Computed values

According to r²SCAN, orthorhombic AuP2 (gold phosphide) [#65] has a ρ × λ (worst axis) of 21.6 ×10⁻¹⁶ Ω m².

At the r²SCAN level, Cu2Ag3 [P4/nmm] shows an elastic constant C11 of 149 GPa, an elastic constant C12 of 92.3 GPa, an elastic constant C13 of 112 GPa, an elastic constant C33 of 133 GPa, an elastic constant C44 of 55.8 GPa and an elastic constant C66 of 41.4 GPa.

According to r²SCAN, hexagonal ScAuGa intermetallic [#189] has a ρ × λ (worst axis) of 370 ×10⁻¹⁶ Ω m².

At the HSE06+SOC level, free holes in orthorhombic NaSCN [#62] shows a maximum PF/τ at 300 K of 12 ×10¹⁰ W/(m K² s), a maximum PF/τ at 600 K of 22 ×10¹⁰ W/(m K² s) and a maximum PF/τ at 900 K of 33 ×10¹⁰ W/(m K² s).

At the r2SCAN+rVV10 level, the body-centered cubic W (110)/monoclinic Cu2SiSe3 (010) interface, lattice match 2 shows a minimum atom–atom distance between film and substrate of 2.42 Å and an interface dipole (ID) of 0.474 eV.

According to r²SCAN, orthorhombic NbVIrPt intermetallic [#47] has a Nb-site V_zz of -2.03 ×10²¹ V/m², a Nb quadrupolar asymmetry parameter η_Q of 0.80, a magnitude of C_Q(Nb) of 15.7 MHz and a highest Nb NQR frequency of 2.47 MHz.

At the r²SCAN level, hexagonal CsC8 (cesium carbide) [#191] shows a ħω_ph at 50% of cumulative ρ(77 K) of 4.2 meV.

According to r2SCAN with HSE06 band edges, the P self-interstitial in chalcopyrite MgSiP2 (in the growth limit that most favours this defect) has a formation energy (E_F = E_g/2) of 2.54 eV.